Computed values

## CdInSbTe (space group R3m), electrons
HSE06 + SOC results
300 K Seebeck coefficient when doped to 1e+18 carriers per cubic centimeter: -131 μV K⁻¹
300 K Seebeck coefficient when doped to 1e+19 carriers per cubic centimeter: -41 μV K⁻¹

## BaGa2O3S (space group Imm2), holes
HSE06 + SOC results
remark: The holes are so heavy that they may hop rather than move in bands, which the calculation assumes
300 K Seebeck coefficient when doped to 1e+18 carriers per cubic centimeter: 739 μV K⁻¹
300 K Seebeck coefficient when doped to 1e+19 carriers per cubic centimeter: 541 μV K⁻¹
300 K Seebeck coefficient when doped to 1e+20 carriers per cubic centimeter: 342 μV K⁻¹
300 K Seebeck coefficient when doped to 1e+21 carriers per cubic centimeter: 138 μV K⁻¹